First-principles data

Calculations on BaTeS3 in Pnma with derived from AMSET without the carriers' screening of phonons (r2SCAN's bands fitted to HSE06's, with spin-orbit coupling), and from the phonons' Boltzmann equation (r2SCAN+rVV10) yield a peak p-type ZT at 600 K with the lattice thermal conductivity scaled from 300 K of 0.413.